Simulation summary

## Tl<sub>2</sub>Ag<sub>2</sub>SeS (Pmma, no. 51)
r2SCAN results
unit cell volume (12 atoms): 299.0 Å³

## Pd<sub>4</sub>Ni<sub>2</sub>Si<sub>3</sub> (Amm2, no. 38)
r²SCAN+rVV10 results
unit cell volume: 232.4 Å³
number of atoms in the cell: 18

## Na<sub>2</sub>ZrSeO<sub>6</sub> (R-3, no. 148)
HSE06 results
unit cell volume (hexagonal axes): 329.3 Å³
number of formula units Z: 3
volume per atom: 10.98 Å³

## Zn2GeO4 (R-3)
HSE06 results
unit cell volume (hexagonal axes): 1693 Å³
number of formula units Z: 18

## TiW<sub>7</sub> (P4/mmm, no. 123)
r2SCAN results
unit cell volume (8 atoms): 126.6 Å³
volume per atom: 15.83 Å³

## CdF<sub>2</sub> (P4<sub>2</sub>/mnm, no. 136)
r2SCAN results
unit cell volume (6 atoms): 91.55 Å³

## Na4Tl15Te20 (P4)
r²SCAN+rVV10 results
unit cell volume: 2540 Å³
number of atoms in the cell: 78
volume per atom: 32.57 Å³

## TiRu<sub>4</sub>NiAl<sub>2</sub> (R-3m, no. 166)
PBEsol results
unit cell volume (hexagonal axes): 314.1 Å³
number of formula units Z: 3

## GaPO4 (Pna21)
HSE06 results
unit cell volume (24 atoms): 418.3 Å³

## Zr<sub>2</sub>In (P6<sub>3</sub>/mmc, no. 194)
vdW-DF-C09 results
unit cell volume: 130.9 Å³
number of formula units Z: 2
volume per atom: 21.81 Å³

## Zr<sub>8</sub>Cu<sub>2</sub>FeNi (P422, no. 89)
LDA results
unit cell volume: 209.1 Å³
number of atoms in the cell: 12
volume per atom: 17.43 Å³

## Sr<sub>5</sub>Si<sub>3</sub> (I4/mcm, no. 140)
MACE-MPA-0 (machine-learned potential) results
unit cell volume: 1026 Å³
number of formula units Z: 4